With PBEsol, we obtain for InFeSc6Te (P-6) a unit cell volume of 190.2 Å³ and a number of formula units Z of 1. Calculations on LaLuSeS (Cm) with r2SCAN yield a cell volume of 189.8 Å³ and a number of formula units Z of 2. With r2SCAN+rVV10, we obtain for SnCs2Br4Cl2 (C2/m) a unit-cell volume (18 atoms) of 598.5 Å³. Calculations on HfHgO3 (R-3c) with vdW-DF2 yield a volume of the unit cell (hexagonal axes) of 422.5 Å³ and a number of atoms in the cell of 30. With rigid-ion Morse (force field), we obtain for Li2SiO3 (Cmc21) a conventional cell volume of 240.5 Å³ and a number of atoms in the cell of 24. Calculations on Rb3Ce2ScSe6 (C2/m) with r2SCAN+rVV10 yield a conventional cell volume of 744.0 Å³ and a number of atoms in the cell of 24. Calculations on Ta3Cu2 (P-3m1) with LAK yield a unit cell volume of 86.54 Å³ and a number of atoms in the cell of 5. Calculations on SnPtSr (P4/nmm) with HSE06 yield a unit-cell volume (6 atoms) of 163.1 Å³. With PW91, we obtain for hexagonal La2O3 (P-3m1) a unit cell volume (5 atoms) of 83.49 Å³. With r2SCAN+rVV10, we obtain for FeSbS (P21/c) a cell volume V of 195.4 Å³, a number of atoms in the cell of 12 and a volume per atom of 16.28 Å³. With r2SCAN, we obtain for K2FrAs (P63cm) a unit cell volume (Z = 6) of 1019 Å³. Calculations on Ti2SrBaO6 (Pm) with RPBE yield a unit-cell volume (10 atoms) of 134.9 Å³. With r2SCAN, we obtain for SnSi (Imm2) a volume of the unit cell of 229.1 Å³ and a number of formula units Z of 4. Calculations on LiBaCl3 (C2221) with r2SCAN+rVV10 yield a conventional cell volume of 491.6 Å³ and a number of formula units Z of 4. Calculations on RuNbTi2 (P4/nmm) with PBEsol yield a cell volume V (Z = 2) of 123.4 Å³. Calculations on NiFe2Mn (R-3m) with PBEsol (remark: doubtful) yield a volume of the conventional unit cell (hexagonal axes, 12 atoms) of 123.8 Å³ and a volume per atom of 10.31 Å³.